Calculated properties

CsYMgSe3 (space group Cmcm) by r2SCAN+rVV10 shifted to the HSE06 gap -> onset of direct absorption at 1 per μm 3.41 eV, calculated onset above band gap 0.10 eV, onset of direct absorption at 10 per μm 3.87 eV, direct absorption at 589 nm 0.00 per μm, efficiency of an ideal solar cell 0.5 μm thick by direct absorption 1.6 %
Zn4MnS5 (space group Cm) by r2SCAN shifted to the HSE06 gap -> onset of direct absorption at 1 per μm 3.56 eV, calculated onset above band gap 0.21 eV, onset of direct absorption at 10 per μm 3.95 eV, direct absorption at 589 nm 0.00 per μm, efficiency of an ideal solar cell 0.5 μm thick by direct absorption 1.3 %